| Formula | Space group | Functional | Result |
|---|---|---|---|
| Sr2AlTiS5 | Cmc21 | r²SCAN shifted to the HSE06 gap | real part of the refractive index for E ∥ a at 589 nm 2.40; n (E ∥ b, λ = 589 nm) 2.29; nc(589 nm) 2.23 |
| Na2ZnMn2O6 | C2/m | r²SCAN+U shifted to the HSE06 gap | RI (λ = 589 nm, ⊥ ab plane) 2.01; real part of the refractive index for E ∥ a at 589 nm 2.31; n (E ∥ b, λ = 589 nm) 2.31 |
| digallium pentatelluride (Ga2Te5) | Cmc21 | r²SCAN+rVV10 shifted to the HSE06 gap | real part of the refractive index for E ∥ a at 589 nm 5.03; n (E ∥ b, λ = 589 nm) 3.63; nc(589 nm) 4.91 |
| Pb2PdF6 | Cmce | r²SCAN shifted to the HSE06 gap | real part of the refractive index for E ∥ a at 589 nm 1.82; n (E ∥ b, λ = 589 nm) 1.79; nc(589 nm) 1.79 |